First-principles data

Task: estimate the G₀W₀@r²SCAN (with r²SCAN's spin-orbit coupling added) result for wurtzite gallium monoarsenide (P6₃mc, #186).
Answer: calculated least direct gap by G0W0 with spin-orbit coupling 1.35 eV and calculated excess of the least direct gap over the band gap by G0W0 with spin-orbit coupling 0.00 eV

Q: What does G₀W₀@r²SCAN (with r²SCAN's spin-orbit coupling added) give for tetragonal Mg₃Hg₂Se₅ (I4̄m2, #119)?
A: The calculated least direct gap by G0W0 with spin-orbit coupling is 1.64 eV and the calculated excess of the least direct gap over the band gap by G0W0 with spin-orbit coupling is 0.00 eV.

Task: estimate the G₀W₀@r²SCAN (with r²SCAN's spin-orbit coupling added) result for cubic barium metastannate (Pm3̄m, #221).
Answer: calculated least direct gap by G0W0 with spin-orbit coupling 3.38 eV and calculated excess of the least direct gap over the band gap by G0W0 with spin-orbit coupling 0.41 eV

Task: estimate the G₀W₀@r²SCAN (with r²SCAN's spin-orbit coupling added) result for tetragonal HgZnTe₂ (I4̄2d, #122).
Answer: calculated least direct gap by G0W0 with spin-orbit coupling 0.86 eV and calculated excess of the least direct gap over the band gap by G0W0 with spin-orbit coupling 0.00 eV

Task: estimate the G₀W₀@r²SCAN (with r²SCAN's spin-orbit coupling added) result for rhombohedral tungstia (R3̄c, #167).
Answer: calculated least direct gap by G0W0 with spin-orbit coupling 1.87 eV and calculated excess of the least direct gap over the band gap by G0W0 with spin-orbit coupling 0.03 eV

Task: estimate the G₀W₀@r²SCAN (with r²SCAN's spin-orbit coupling added) result for Na2Li2BaBi2 (R-3m).
Answer: calculated least direct gap by G0W0 with spin-orbit coupling 1.02 eV and calculated excess of the least direct gap over the band gap by G0W0 with spin-orbit coupling 0.24 eV

Q: What does G₀W₀@r²SCAN (with r²SCAN's spin-orbit coupling added) give for orthorhombic Y₃GaO₆ (Cmc2₁, #36)?
A: The calculated least direct gap by G0W0 with spin-orbit coupling is 6.18 eV and the calculated excess of the least direct gap over the band gap by G0W0 with spin-orbit coupling is 0.15 eV.

Task: estimate the G₀W₀@r²SCAN (with r²SCAN's spin-orbit coupling added) result for orthorhombic Ca₂InSbN₄ (Pmn2₁, #31).
Answer: calculated least direct gap by G0W0 with spin-orbit coupling 2.04 eV and calculated excess of the least direct gap over the band gap by G0W0 with spin-orbit coupling 0.00 eV

Task: estimate the G₀W₀@r²SCAN (with r²SCAN's spin-orbit coupling added) result for UO3 (P212121).
Answer: calculated least direct gap by G0W0 with spin-orbit coupling 3.91 eV and calculated excess of the least direct gap over the band gap by G0W0 with spin-orbit coupling 0.00 eV

Task: estimate the G₀W₀@r²SCAN (with r²SCAN's spin-orbit coupling added) result for tetragonal CsBa₂SiO₄F (I4/mcm, #140).
Answer: calculated least direct gap by G0W0 with spin-orbit coupling 7.05 eV and calculated excess of the least direct gap over the band gap by G0W0 with spin-orbit coupling 0.02 eV

Task: estimate the G₀W₀@r²SCAN (with r²SCAN's spin-orbit coupling added) result for tetragonal Be₂TeSe (P4̄m2, #115).
Answer: calculated least direct gap by G0W0 with spin-orbit coupling 3.01 eV and calculated excess of the least direct gap over the band gap by G0W0 with spin-orbit coupling 0.00 eV